DFT results

When Pb2ZnTe3 [#139] is calculated with DFT-r2SCAN, the volume of the conventional unit cell is 380.5 Å³ and the number of formula units Z is 2.

When Cs2NiCoO4 [#2] is calculated with r2SCAN+U, the unit cell volume (32 atoms) is 571.2 Å³.